DFT results

Ba3SSe2 [P-3m1] | MACE-MPA-0+D3(BJ) (machine-learned potential) (remark: without LO-TO splitting) | highest-frequency Γ mode without LO–TO splitting: 214 cm⁻¹
CaReO4Cl·2H2O(110) surface [Cmcm], outermost layer O, subsurface Cl | DFT (r2SCAN) | out-of-plane displacement of outer oxygen atoms (positive away from the slab centre): 0.05 Å
Ti3O3N2 [Cmcm], F_O defect, Wyck. 8f, x/a = 0, y/b = 0.04, z/c = 0.12 | hybrid DFT (HSE06) (remark: further charges may be stable) | charge-state transition level (1+/0) referenced to the VBM: 2.72 eV | charge-state transition level (1+/0) under the CBM: 0.01 eV
LuTi2Ga4 [I4/mmm], +1.2% strain applied along the [001] axis | DFT (r2SCAN) (remark: without LO-TO splitting) | highest-frequency Γ mode without LO–TO splitting: 299 cm⁻¹
Rh10GeAs4 [R-3m] | DFT (r2SCAN) | nearest-neighbour bond length d(Rh–As): 2.43 Å | nearest-neighbour bond length d(Rh–Ge): 2.47 Å
CuAg4 [I4/mmm] | DFT (r2SCAN) | real part of the relative permittivity at 633 nm: -15 | imaginary part of the dielectric function at 633 nm: 1.6
Sr2PtCu3As4 [P-4m2] | DFT (r2SCAN) | 4p orbital population per As atom (occupied states): 4.1 | centre of gravity of the occupied As 4p states with respect to the Fermi energy: -3.68 eV
Ni2AgIn4 [R-3m] | DFT (PBEsol) | calculated energy band gap: 0.00 eV
Tm2MgGe2(001) surface [P4/mbm], outermost layer 2 Tm, subsurface MgGe2 and, on the other side, outermost layer MgGe2, subsurface 2 Tm | DFT (r2SCAN) | average surface energy: 1.79 J/m^2 | tensile surface stress averaged over both faces and all in-plane directions: 0.3 N/m
CuPS3 [P4_2/mnm], at 2 GPa | DFT-LDA | hole conductivity effective mass (directional harmonic mean): 1.143 m_0
Ag3BiCd2O6 [C2/m], In on Cd's site, in equilibrium with the phases into which the crystal would decompose | r2SCAN with HSE06 band edges (remark: further charges may be stable) | defect formation energy E^f for a mid-gap Fermi level: 0.68 eV
rutile GeO2 [P42/mnm], N on O's site | hybrid DFT (HSE06) | metastable charge-state transition level (3+/2+) referenced to the VBM: 0.54 eV | metastable charge-state transition level (3+/2+) under the CBM: 3.20 eV | metastable charge-state transition level (2+/1+) referenced to the VBM: 0.60 eV | metastable charge-state transition level (2+/1+) under the CBM: 3.14 eV
BaIrZn2In [P4/mmm] | DFT (r2SCAN) | mean atomic volume: 24.8 Å³/atom
Tl3USn2Se6 [C2/m] | r2SCAN+rVV10 | density-of-states mass of conduction electrons: 6.4 m_0 | effective density of states in the conduction band at 300 K: 4e+20 cm⁻³ | gap to the next-higher conduction band in the same spin channel: 0.01 eV | hole effective mass: 0.83 m_0 | density-of-states mass m_d* for holes: 2.7 m_0 | VB effective density of states at 300 K: 1.1e+20 cm⁻³
SnSiSe4 [P-42c] | r2SCAN+rVV10 | bulk elastic modulus: 30 GPa
NpOSe [P4/nmm] | DFT (r2SCAN) | m(Np): 2.74 μB | m(O): -0.05 μB | m(Se): -0.13 μB